Crystal & Space group & Case & Functional & Remark & Surface energy [J/m2] & experimental value \\
\hline
AlCu$_2$BSe$_4$ & I-4 & (100) surface, slab thickness = 10.8 Å & HISS+SOC & doubtful: it includes the strain energy of another functional's geometry & 0.96 & - \\
Ni$_2$Co$_3$Y & P6/mmm & (20-21) surface & r2SCAN & - & 2.06 & - \\
MoReOs8 & Amm2 & (151) surface & r2SCAN & - & 3.64 & - \\
La9In4 & I4/m & (310) surface & r2SCAN & - & 0.86 & - \\
Zn$_2$Sb$_3$As & P4$_1$ & (110) surface & r2SCAN & - & 0.51 & - \\
Sr$_2$SiS$_4$ & P2$_1$ & (011) surface & r2SCAN & - & 0.35 & - \\
AmI$_2$ & P2$_1$/c & (001) surface, slab thickness = 7.6 Å & PBEsol+U & doubtful: it includes the strain energy of another functional's geometry & 0.29 & - \\
SrPtWO6 & P312 & (11-20) surface, 7.9 Å film & PET-OMAD-S (machine-learned potential) & - & 1.14 & - \\
Zn$_2$AgTlO$_4$ & R-3m & (10-14) surface & r2SCAN & - & 0.75 & - \\
CrMo$_4$Si$_3$ & I4/mcm & (100) surface, outermost layer Mo, subsurface Si & r2SCAN & - & 2.56 & - \\
CuSc5S8 & F-43m & (210) surface & r2SCAN & - & 0.67 & - \\
PbTi3O7 & P21/m & (001) surface & r2SCAN & - & 0.64 & - \\
Pd$_2$CaGe$_2$ & I4/mmm & (101) surface, outermost layer half a layer of Ca, subsurface Pd & r2SCAN & - & 1.06 & - \\
VS$_3$ & P2$_1$/m & (102) surface, outermost layer half a layer of S, subsurface S, V, S, S, half a layer of S and S & r²SCAN+rVV10 & - & 0.30 & - \\
Ti2CoZn & P4/mmm & (110) surface, 4.2 Å film & r²SCAN+rVV10 & - & 2.08 & - \\
GaCo$_4$Fe & C2/m & (11-2) surface & r2SCAN & - & 2.15 & - \\
NaBr & P6$_3$/mmc & (10-10) surface & r2SCAN & - & 0.15 & NaBr (Fm-3m): surface energy 0.178 J/m² ((001) face, extrapolated to 0 K, cleavage or contact angle) \\
Sr$_2$BaO$_3$ & P-3m1 & (10-10) surface, outermost layer half a layer of BaO, subsurface SrO & r2SCAN & - & 0.99 & - \\
InHg$_8$ & I4/mmm & (101) surface & r²SCAN+rVV10 & - & 0.51 & - \\
Sn$_2$InPd & P4/mmm & (201) surface & r²SCAN+rVV10 & perhaps lowered by a distortion & 0.14 & - \\
Sb$_4$Te & R-3m & (0001) surface & r²SCAN+D4 & - & 0.14 & - \\
Cs2Au2SnS4 & Fddd & (001) surface, ending in CsAu over 2 S & r²SCAN+rVV10 & - & 0.24 & - \\
TiTl$_8$O$_6$ & R-3 & (4-2-23) surface & r²SCAN+rVV10 & - & 0.35 & - \\
Co$_3$La$_2$ & Cmce & (010) surface, outermost layer La, subsurface Co & r2SCAN & - & 0.53 & - \\
AlZn$_2$AgS$_4$ & I-42m & (001) surface & r2SCAN & - & 0.63 & - \\
CaMgNi4 & F-43m & (110) surface & r2SCAN & - & 1.52 & - \\
SnInCu$_2$ & Pmmn & (100) surface, slab thickness = 8.1 Å & LDA & doubtful: it includes the strain energy of another functional's geometry & 1.12 & - \\
CaB2C16 & Cmmm & (001) surface & r2SCAN & - & 0.45 & - \\
Al$_8$Ti & I4/mmm & (001) surface, slab thickness = 5.8 Å & GAM & doubtful: it includes the strain energy of another functional's geometry & 2.10 & - \\
Cu$_2$C$_6$N$_5$H$_4$Br & Cc & (11-1) surface & r²SCAN+rVV10 & perhaps lowered by a distortion & 0.33 & - \\
AgGaSeS & Cc & (11-1) surface & r2SCAN & - & 0.40 & - \\
NiSc$_2$Si$_2$ & C2/m & (20-1) surface, outermost layer Sc, subsurface ScSi & r2SCAN & - & 1.28 & - \\